We ran BEEF-vdW on half-Heusler NiSbTi and found that its formation energy is -0.4 eV/atom.
When YCo2Ge (Cmcm) is calculated with HSE (remark: doubtful: it includes the strain energy of another functional's geometry), the formation energy is -0.3 eV/atom.